First-principles data

When the niobium cobalt silicide Nb4Co4Si7 [I4/mmm] is calculated with r2SCAN, the Fermi velocity vF (rms) is 0.24 ×10⁶ m/s, the electron–phonon coupling-weighted log-average phonon energy ħω_log is 26 meV, the coupling-weighted RMS phonon energy is 29 meV, the EPC constant λ × second moment of the phonon energy ⟨ω²⟩ is 300 meV², the energy below which phonons contribute 50% of the EPC constant λ is 23 meV and the phonon cutoff energy is 58 meV. When the nickel germanide Ni3Ge4 [C2/m] is calculated with r2SCAN, the Fermi velocity vF (rms) is 0.52 ×10⁶ m/s, the electron–phonon coupling-weighted log-average phonon energy ħω_log is 15 meV, the coupling-weighted RMS phonon energy is 19 meV, the EPC constant λ × second moment of the phonon energy ⟨ω²⟩ is 150 meV², the energy below which phonons contribute 50% of the EPC constant λ is 17 meV and the phonon cutoff energy is 38 meV. We ran PBEsol+SOC on intermetallic Y3RhAu2In3 [P-62m] and found that its Fermi velocity vF (rms) is 0.39 ×10⁶ m/s, its electron–phonon coupling-weighted log-average phonon energy ħω_log is 8.5 meV, its coupling-weighted RMS phonon energy is 12 meV, its EPC constant λ × second moment of the phonon energy ⟨ω²⟩ is 67 meV², its energy below which phonons contribute 50% of the EPC constant λ is 9.5 meV and its phonon cutoff energy is 25 meV.